Within PBEsol, Cu2GeO3 (Cc) is found to have a conventional cell volume of 293.4 Å³ and a number of atoms in the cell of 24. Within r2SCAN, TiTaRh2 (P4/mmm) is found to have a conventional cell volume of 60.56 Å³ and a number of formula units Z of 1. yttrium scandium aluminum nitride (YSc3AlN5) (Cm, no. 8) was studied in PBEsol, where its conventional cell volume equals 226.6 Å³, its number of atoms in the cell equals 20 and its volume per atom equals 11.33 Å³. Within PBE, the Mn-Fe-Co compound MnFe2Co (C2/m, no. 12) is found to have a conventional cell volume (Z = 4) of 182.5 Å³ and a volume per atom of 11.41 Å³. Within PBEsol, the Mg-Tm compound MgTm (Pm-3m, no. 221) is found to have a conventional cell volume of 55.11 Å³ and a number of formula units Z of 1. AgSiP (R3m) was studied in vdW-DF3-opt2, where its conventional cell volume (hexagonal axes) equals 185.5 Å³, its number of formula units Z equals 3 and its volume per atom equals 20.62 Å³. Within PBEsol, CoSn2 (I4/mcm) is found to have a conventional cell volume of 212.4 Å³ and a number of atoms in the cell of 12. Within r2SCAN+U, barium europium nickel oxide (BaEu2NiO5) (Immm, no. 71) is found to have a conventional cell volume of 256.1 Å³ and a number of atoms in the cell of 18.